Calculated properties

[DFT (r2SCAN)] RhNi4La [#65]: Curie point temperature = 318 K, mean-field critical temperature = 435 K, Weiss temperature θ_W = 433 K, bandwidth of spin-wave excitations = 708 meV
[DFT (r2SCAN)] AgB3F12 [#161]: Curie point temperature = 13 K, mean-field critical temperature = 17 K, Weiss temperature θ_W = 17 K, bandwidth of spin-wave excitations = 8.6 meV, spin stiffness D = 28 meV Å², exchange stiffness constant A_ex = 0.10 pJ/m
[r2SCAN+U+rVV10] MnHgCl4 [#166]: Curie point temperature = 8.8 K, mean-field critical temperature = 24 K, Weiss temperature θ_W = 24 K, bandwidth of spin-wave excitations = 3.7 meV
[DFT (r2SCAN)] C15 Laves phase Rh2Ba: Curie point temperature = 97 K, mean-field critical temperature = 111 K, Weiss temperature θ_W = 111 K, bandwidth of spin-wave excitations = 287 meV